Calculated properties

According to r2SCAN with HSE06 band edges, a vacancy on the Ta sublattice in trirutile magnesium tantalate (in the growth that favours it most) has a formation energy ΔE$_{f}$ with the Fermi level at the center of the bandgap of 4.34 eV. At the PET-OMat-S (machine-learned potential) level, Y$_{4}$S$_{4}$TeSe in C2/m, No. 12 shows a bulk elastic modulus of 46 GPa. At the PET-OMAD-S (machine-learned potential) level, Nb$_{3}$Ir$_{2}$ intermetallic in P4/mmm, No. 123 (remark: without LO-TO splitting) shows a highest optical phonon frequency at Γ of 222 1/cm. At the SCAN level, the (10-10) surface of Ca2H3Br in P-3m1 (10.0 Å film) shows a surface electron affinity (EA) of 1.14 eV. At the LDA level, a (1 1 0) slab of MnNiSn intermetallic in F-43m, No. 216 (6.1 Å film) shows a DOS within ~0.2 eV of E$_{F}$ of 0.688 states/eV per atom and a max. atomic spin moment m$_{s}$ of 4.268 μ_B. According to r2SCAN+rVV10, strontium cerate (SrCeO$_{3}$) in Pnma, No. 62 has a calculated bandgap energy of 2.61 eV. According to r2SCAN, Pd3Zn4 in Immm has a rigidity modulus of 48.2 GPa, an E-modulus of 131 GPa, a ν of 0.36, a crystallographic density D$_{x}$ of 9.90 g/cc, a K of 150 GPa and a universal anisotropy of 3.3. At the r2SCAN level, Ti$_{2}$In intermetallic in I4/mmm, No. 139 shows a mean atoms-in-molecules (AIM) charge on Ti of 0.52 e and a mean atoms-in-molecules (AIM) charge on In of -1.04 e. At the optB86b-vdW level, InAsS3 in Cmc21 shows a formation energy of -0.38 eV/atom. According to r2SCAN, Ba$_{2}$RhAuGe (barium rhodium gold germanide) in P4/nmm, No. 129 has a Rh quadrupolar asymmetry parameter η$_{Q}$ of 0.00, a V$_{zz}$(Ge) of -1.02 ×10²¹ V/m², a Ge quadrupolar asymmetry parameter η$_{Q}$ of 0.00, a magnitude of e²qQ/h at the Ge site of 4.86 MHz and a highest Ge NQR frequency of 0.809 MHz. According to r2SCAN+rVV10, RbHTe$_{2}$O$_{6}$F$_{2}$ in P1, No. 1 has an E$_{ST}$(h⁺) of 1.40 eV and a hole polaron level above the VBM of 2.87 eV. At the r2SCAN level, SrPtGaGe$_{2}$ (strontium platinum gallium germanide) in I-4m2, No. 119 shows an absorption cross section per unit volume of a small sphere in water from 400 to 700 nm of 16 μm²/μm³ and an absorption cross section per unit volume of a small sphere in water from 700 to 1350 nm of 5.7 μm²/μm³.